SrPb₂O₂Cl₂ [C2/m]
functional: r2SCAN+rVV10
electron effective mass at 8° from the a axis: 0.51 m_0
me* along b: 0.55 m_0
effective mass of electrons at an angle of 8° to the normal of the ab plane: 0.91 m_0

Li₃Pm₂DySe₆ [C2/m]
functional: r2SCAN
me* along b: 0.42 m_0
electron effective mass me* along the a direction: 0.42 m_0
effective electron mass along c*: 0.52 m_0

Sr2LaBiO6 [C2/m]
functional: r2SCAN
electron effective mass at 15° from the a axis: 0.49 m_0
me* along b: 0.56 m_0
effective mass of electrons at an angle of 15° to the normal of the ab plane: 0.60 m_0

Rb₂Bi₂NpS₆ [C2/m]
functional: r2SCAN+rVV10
me* along b: 17 m_0
electron effective mass at 2° from the a axis: 38 m_0

KFeMo₂O₈ [P-3m1]
functional: r2SCAN+U
effective mass of electrons in the (001) plane: 2.2 m_0

NaMoO₃F [P2₁/m]
functional: r2SCAN
me* along b: 1.1 m_0
electron effective mass along a direction 6° from [101]: 48 m_0

In2O3 [Pnma]
functional: r2SCAN
electron effective mass me* along the a direction: 0.14 m_0
me* along b: 0.16 m_0
c-axis electron effective mass: 0.16 m_0
experimental value: In2O3 (Ia-3): electron mass 0.3 m_e (crystalline)

NaLiScCl₅ [C2/c]
functional: r2SCAN+rVV10
effective mass of electrons at an angle of 4° to the crystallographic c axis: 1.2 m_0
electron effective mass m* along a direction tilted 4° from the reciprocal axis a*: 6.9 m_0

Ba₂AlSbS₅ [Pnma]
functional: r2SCAN+rVV10
me* along b: 0.61 m_0
c-axis electron effective mass: 0.81 m_0
electron effective mass me* along the a direction: 1.3 m_0

SeOF [P1]
functional: r2SCAN+rVV10
electron effective mass along a direction 13° from [110]: 0.84 m_0
electron effective mass along a direction 11° from [1−10]: 1.6 m_0
effective mass of electrons at an angle of 6° to the normal of the ab plane: 7.6 m_0

CsNaAl2Br8 [R-3]
functional: r2SCAN+rVV10
effective mass of electrons in the (001) plane: 0.36 m_0
c-axis electron effective mass: 0.42 m_0

Sr2H3Cl [P-3m1]
functional: r2SCAN
effective mass of electrons in the (001) plane: 0.67 m_0
c-axis electron effective mass: 0.45 m_0

K₂TeF₆ [P31c]
functional: r2SCAN
effective mass of electrons in the (001) plane: 1.9 m_0
c-axis electron effective mass: 1.1 m_0

bismuth titanium niobate [P2₁]
functional: r2SCAN
me* along b: 0.72 m_0
electron effective mass me* along the a direction: 1.2 m_0

TlPuO₄ [P2₁/c]
functional: r2SCAN
effective mass of electrons at an angle of 17° to the normal of the ab plane: 2.8 m_0
me* along b: 4.1 m_0
electron effective mass at 17° from the a axis: 16 m_0

Sr₃MoN₄ [C2/c]
functional: r2SCAN
effective mass of electrons at an angle of 2° to the normal of the ab plane: 0.91 m_0
electron effective mass at 2° from the a axis: 1.3 m_0
me* along b: 1.6 m_0

BeAlF5 [C2/c]
functional: r2SCAN
me* along b: 0.61 m_0
effective mass of electrons in the plane perpendicular to that direction: 0.60 m_0

AcUS4 [C2/c]
functional: r2SCAN+rVV10
me* along b: 2.1 m_0
c-axis electron effective mass: 3.2 m_0

Bi₂AmO₄I [P4/mmm]
functional: r2SCAN
effective mass of electrons in the (001) plane: 0.19 m_0
c-axis electron effective mass: 0.53 m_0

ThAu₂P₂ [P-3m1]
functional: r2SCAN
effective mass of electrons in the (001) plane: 0.28 m_0
c-axis electron effective mass: 0.21 m_0

vanadium borate [P2₁/m]
functional: r2SCAN+U
effective mass of electrons at an angle of 4° to the crystallographic c axis: 3.7 m_0
me* along b: 8.3 m_0
electron effective mass m* along a direction tilted 4° from the reciprocal axis a*: 17 m_0

Li₄Mo₅O₁₇ [P-1]
functional: r2SCAN
conduction-band effective mass 23° off the ac-plane normal: 35 m_0
effective mass of electrons at an angle of 9° to the crystallographic c axis: 48 m_0

ThPuBr₆ [R-3]
functional: r2SCAN+rVV10
effective mass of electrons in the (001) plane: 16 m_0
c-axis electron effective mass: 15 m_0

LiCaBi [P-62m]
functional: r2SCAN+rVV10
effective mass of electrons in the (001) plane: 0.74 m_0
c-axis electron effective mass: 0.10 m_0